formula	symmetry	theory	remark	volume per atom [Å³/atom]
Zr5VN6	P-3m1	PBEsol	not the ground state; doubtful	11.2
PbSi3Te4	R3m	r²SCAN+rVV10	-	28.9